Calculated properties

compound, space group, case, theory, longitudinal elastic modulus (AMSET input) [GPa]
ZnIn2GeN4, Pmn2_1, "temperature: 900, bands: hse06, carriers: electrons, doping: 19", strained cells' stresses (r²SCAN), 254
Hg2Ni3O8, C2/m, "temperature: 900, bands: hse06, carriers: electrons, doping: 19", strained cells' stresses (r²SCAN+U), 217
ThAl4C4, I4/m, "temperature: 900, bands: hse06, carriers: electrons, doping: 19", strained cells' stresses (r²SCAN), 323
ordered Ge1.5Si0.5Te3, P1, -, strained cells' stresses (r²SCAN+rVV10), 28